Simulation summary

Compound	Symmetry	Method	Atomic volume [Å^3/atom]
Ag2 Cu1 S1 Se3 Sn1	Cm	r²SCAN+rVV10	24.1